First-principles data

| Crystal | Space group | System | Method | Remark | Result | experimental value |
|---|---|---|---|---|---|---|
| Nb6Cr5Mn | Immm, orthorhombic | - | DFT-r2SCAN | - | average volume per atom 14.8 Å³ per atom | - |
| Rb2B2Se7 | C2/c, monoclinic | - | the study of doping limits (r2SCAN, against HSE06's band edges) | - | n-type Fermi-level pinning position below the conduction band edge 0.66 eV | - |
| Ca8Pt2Sb | C2/m, monoclinic | - | DFT-r2SCAN | metallic, and in good metals electrons carry most of the heat | K/μ 3.15; longitudinal wave velocity 3.45 km s⁻¹; transverse sound velocity 1.63 km s⁻¹; average speed of sound 1.83 km s⁻¹; Θ_D 174 K; minimum lattice contribution to the thermal conductivity 0.38 W m-1 K-1 | - |
| BaYCuSe3 | Cmcm | F on Se's site, site 8f at 0 0.36 0.56, in the growth that favours it most | r2SCAN+rVV10 with HSE06 band edges | - | energy of formation for net charge +1 with the electron chemical potential at the VBM 0.67 eV; energy of formation for net charge 0 with the electron chemical potential at the VBM 2.41 eV; energy of formation for net charge -1 with the electron chemical potential at the VBM 4.60 eV | - |
| Cs2NbSeBr5 | I4mm, tetragonal | - | r2SCAN+rVV10 | - | average volume per atom 33.7 Å³ per atom | - |
| Sr3Ga2GeSi | Imm2, orthorhombic | - | DFT-r2SCAN | - | number of 4p electrons per germanium atom in filled states 3.7; barycentre of the filled part of the Ge 4p band referenced to the Fermi energy -2.08 eV; number of 3p electrons per silicon atom in filled states 3.6; barycentre of the filled part of the Si 3p band referenced to the Fermi energy -2.12 eV | - |
| ThOS | P4/nmm, tetragonal | valence-band holes | HSE06 + SOC | - | S at carrier concentration 1e+18 cm⁻³ and T = 600 K 589 uV/K; S at carrier concentration 1e+19 cm⁻³ and T = 600 K 392 uV/K; S at carrier concentration 1e+20 cm⁻³ and T = 600 K 203 uV/K; S at carrier concentration 1e+21 cm⁻³ and T = 600 K 67 uV/K | - |
| Ti3GeC | Cmcm, orthorhombic | - | DFT-r2SCAN | - | perceptual lightness L* 73; CIE 1976 a* coordinate 0.00; b* value -1; C* (CIELAB color) 1 | - |
| CsAlAs2O7 | P-1, triclinic | - | DFT-r2SCAN | - | energy separation between the two highest valence bands 0.09 eV | - |
| Na2CdGeS4 | Pmn21 | - | DFT-r2SCAN | doubtful | extinction coefficient κ (λ = 589 nm) 0.000 | - |
| MgMn3Ru3As4 | P-6m2, hexagonal | - | DFT-r2SCAN | - | average volume per atom 15.3 Å³ per atom | - |
| GaSbAs (24.4% As) | F-43m, cubic | substitutionally disordered alloy | r2SCAN+rVV10 | - | average volume per atom 26.9 Å³ per atom | - |
| Co5Te6(10-11) slab | R-3, rhombohedral | film thickness 16.2 Å | SG4 | - | average DOS within approximately ±0.2 eV of the Fermi level 0.843 states/eV per atom | - |
| CaRhBi(100) slab | Pnma, orthorhombic | film thickness 14.6 Å | r2SCAN+SOC | - | vacuum work function 4.02 eV | - |
| Mg2In4Bi3 | P-1, triclinic | - | r2SCAN+rVV10 | - | barycentre of the filled part of the Bi 6p band referenced to the Fermi energy -2.63 eV | - |
| U4Re7Si6 | Im-3m, cubic | - | DFT-r2SCAN | - | E_form -0.48 eV/atom | - |
| Cu3Ga5Al3 | I4mm, tetragonal | - | DFT-r2SCAN | - | √⟨v_F²⟩ 9.90 10⁵ m/s; plasma energy along the a direction 7.86 eV; b-axis plasma frequency 7.86 eV; plasma frequency for light polarized along c 4.43 eV | - |
| Mo3Al8 | C2/m, monoclinic | - | DFT-r2SCAN | - | elastic stiffness C11 318 GPa; elastic stiffness C12 88.3 GPa; elastic stiffness C13 58.4 GPa; elastic stiffness C22 271 GPa; elastic stiffness C23 111 GPa; elastic stiffness C33 280 GPa | - |
| SrCoO3 | Cmc21 | - | DFT-HSE06 | - | size of the largest magnetic moment inside any cobalt atomic sphere 2.58 μ_B; size of the largest magnetic moment inside any oxygen atomic sphere 0.19 μ_B | SrCoO3 (cubic perovskite, Pm-3m): ordered moment 2.5 μB (single crystal, for Co, high-pressure synthesis) |
| Fe5Co2 | C2/m | - | DFT-r2SCAN | - | elastic stiffness C46 0.6 GPa | - |
| HfZr5N6(010) slab | C2/m, monoclinic | top layer Zr2N2, then HfZrN2 | DFT-r2SCAN | - | half the trace of the surface stress tensor (tensile positive) 1.4 N/m | - |
| Ca2RhSbO6 | P21/c | - | DFT-r2SCAN | - | average Bader charge of Ca 1.60 e; average Bader charge of Rh 1.40 e; average Bader charge of Sb 3.01 e; average Bader charge of O -1.27 e | - |
| CuAl2VN4 | Pmn2_1, orthorhombic | - | DFT-HSE06 | - | computed energy gap 2.24 eV | - |
| hexagonal AuSn(0001) on top of orthorhombic NiSi(111) | - | - | r2SCAN+rVV10 | - | work of separation (WoS) 2.14 J/m²; shortest film–substrate distance 2.42 Å; Φ(AuSn) − Φ(NiSi) -0.214 eV | - |